DFT results

crystal	symmetry	theory	colour CIELAB (L*)	colour CIELAB (a*)	colour CIELAB (b*)	colour CIELAB (C*)
La2YBi3	I4/mmm	r²SCAN+rVV10	69	0.00	-1	1
Ti3RhGa2	P4/mmm	r2SCAN	77	2	2	2
BaCaPdAg intermetallic	R3m, #160	r2SCAN	76	10	4	10
ordered PtSb0.5As0.5	P3m1, #156	r2SCAN	84	-5	2	5
ordered Hf0.5Ti0.5Au2	P4/mmm, #123	r2SCAN	76	-2	2	3
MgHfPd2Cu2Al2	P-4m2, #115	r2SCAN	78	0.00	10	10
Sr4Pd3In intermetallic	Pmm2, #25	r2SCAN	77	-1	9	9
Sc2Co3Zn intermetallic	P63/mmc, #194	r2SCAN	81	3	0.00	3